Q: What does DFT (r2SCAN) give for Sc₂Ru₃RhAl₄ (Amm2)?
A: The energy of formation is -0.81 eV/atom.

Task: estimate the DFT (r2SCAN) result for Hf₄ReRh₂Ir (P4/mmm).
Answer: energy of formation -0.86 eV/atom

Task: estimate the DFT (r2SCAN) result for Y₂Ni₃Ir (R-3m).
Answer: energy of formation -0.53 eV/atom

Task: estimate the DFT (r2SCAN) result for Cr2Mn4Zn3N3 (C2/c).
Answer: energy of formation -0.40 eV/atom

Task: estimate the DFT (r2SCAN) result for Fe₃Al₂Si₄ (Cmcm).
Answer: energy of formation -0.25 eV/atom

Q: What does SCAN+rVV10 give for Nb₅Mn₃ (P4/mmm)?
A: The energy of formation is -0.01 eV/atom.

Q: What does DFT (r2SCAN) give for LaMg₂Ni₃ (P6/mmm)?
A: The energy of formation is -0.22 eV/atom.

Task: estimate the DFT (r2SCAN) result for NiRh4Zn3 (Pmmm).
Answer: energy of formation -0.30 eV/atom

Q: What does r²SCANh give for rhombohedral LaAlO₃?
A: The energy of formation is -3.65 eV/atom.
Measurements on LaAlO3 (R-3c) find a formation enthalpy of -1801.6 kJ/mol (perovskite, 298 K).

Q: What does DFT (PBEsol) give for Ti₃TaNb₂Ru₆ (P-3m1)?
A: The energy of formation is -0.49 eV/atom.

Q: What does DFT (r2SCAN) give for Cs₄SnF₃ (I-43m)?
A: The energy of formation is -2.20 eV/atom.

Q: What does r²SCAN+U give for VSi(PO₄)₂ (Pccn)?
A: The energy of formation is -2.52 eV/atom.